formula	space group	theory	result
CaAs3	C2/m	r²SCAN	cell volume V 375.0 Å³; number of formula units Z 4; volume per atom 23.44 Å³
FePdSb<sub>4</sub>	P2<sub>1</sub>/c	PET-OMat-S (machine-learned potential)	cell volume V 266.8 Å³; number of formula units Z 2